NiCo$_2$Ir (Pmm2, orthorhombic) | GGA-PBE (remark: another spin order may be lower) | net moment: 4.42 μB/formula unit
CrRh3Zn2 (P4/mmm) | r²SCAN | net moment: 0.00 μB/formula unit
ZnHfTa2O8 (P-421m) | HSE | net moment: 0.00 μB/formula unit
CdS (Cmcm) | GGA-PBE | net moment: 0.00 μB/formula unit
SnIn$_6$Pb$_{11}$Te$_{12}$I$_6$ (P2, monoclinic) | r2SCAN+rVV10 | net moment: 0.00 μB/formula unit
Dy$_2$LiSi$_2$ (P4/mbm, tetragonal) | GGA-PBEsol (remark: 4f moments left out) | net moment: 0.00 μB/formula unit
PdSrF$_4$ (P4$_2$/mmc, tetragonal) | r2SCAN+rVV10 | net moment: 0.00 μB/formula unit
Ba17CdCr12S36 (P1) | r²SCAN | net moment: 0.00 μB/formula unit
Al$_4$Ag$_3$CuCo$_2$ (Amm2, orthorhombic) | GGA-PBEsol (remark: another spin order may be lower) | net moment: 3.28 μB/formula unit
AlCo$_2$Mo (Fm-3m, cubic) | r2SCAN+rVV10 | net moment: 2.97 μB/formula unit
YRh4Ga3 (R-3m) | r²SCAN | net moment: 0.00 μB/formula unit
BiNbO$_4$ (bismuth niobate) (Pnna, orthorhombic) | HSE | net moment: 0.00 μB/formula unit